{"formula": "RbIrNbO6", "sg": "Cm", "xc": "DFT (r2SCAN)", "cell volume V [Å³]": 550.4, "number of atoms in the cell": 36, "volume per atom [Å³]": 15.29}